Computed values

FeRh₃PdAl₃ [No. 166] was studied in DFT-r2SCAN, where its volume of the conventional unit cell (hexagonal axes, Z = 3) equals 322.3 Å³ and its volume per atom equals 13.43 Å³.
Within optB86b-vdW, Zn2InAlSeS4 [R3m] is found to have a volume of the conventional unit cell (hexagonal axes) of 570.5 Å³ and a number of formula units Z of 3.
Within DFT-r2SCAN, Mg2Pd3Pt [Cmmm] is found to have a volume of the conventional unit cell (Z = 2) of 185.0 Å³.
Within DFT-PBEsol, Na₂AgTl₃S₆ [No. 12] is found to have a volume of the conventional unit cell of 507.9 Å³, a number of formula units Z of 2 and a volume per atom of 21.16 Å³.
Y₃BiO₄Se₂ [No. 38] was studied in HSE03+SOC, where its volume of the conventional unit cell (20 atoms) equals 354.6 Å³ and its volume per atom equals 17.73 Å³.
Within HSE12s, BaRhAl₄Si₂ [No. 123] is found to have a volume of the conventional unit cell of 150.4 Å³ and a number of atoms in the cell of 8.
Within DFT (LDA), cubic perovskite CaRuO₃ (remark: doubtful) is found to have a volume of the conventional unit cell of 56.15 Å³, a number of atoms in the cell of 5 and a volume per atom of 11.23 Å³.
Within DFT-PBEsol, Na₂AgBiS₄ [No. 82] is found to have a volume of the conventional unit cell of 431.3 Å³ and a number of atoms in the cell of 16.
Within rev-vdW-DF2, ZrAuGe [No. 187] is found to have a volume of the conventional unit cell of 110.2 Å³ and a number of atoms in the cell of 6.
Within DFT (LDA), CuPF₆ [No. 225] is found to have a volume of the conventional unit cell (Z = 4) of 417.1 Å³.
Ni₂PdP [No. 63] was studied in DFT-r2SCAN, where its volume of the conventional unit cell equals 189.3 Å³ and its number of atoms in the cell equals 16.
Within DFT-r2SCAN, Sr₃Y₂P₄ [No. 12] is found to have a volume of the conventional unit cell of 1997 Å³ and a number of atoms in the cell of 72.
Within vdW-DF3-opt2, chalcopyrite AgGaS₂ [No. 122] is found to have a volume of the conventional unit cell (Z = 4) of 344.4 Å³.
Within DFT-HSE06, Sn₂CuIn [No. 123] is found to have a volume of the conventional unit cell (4 atoms) of 92.34 Å³ and a volume per atom of 23.09 Å³.
Pb₄CdSe₂Te₃ [No. 160] was studied in PET-OMat-S (machine-learned potential), where its volume of the conventional unit cell (hexagonal axes) equals 1241 Å³, its number of formula units Z equals 3 and its volume per atom equals 41.35 Å³.
Mo [Im-3m] was studied in DFT (LDA), where its volume of the conventional unit cell equals 30.00 Å³ and its number of atoms in the cell equals 2.